First-principles data

formula  space group  functional  cell volume V (16 atoms) [Å³]
SnZn7S7Se  #156  optB88-vdW  353.6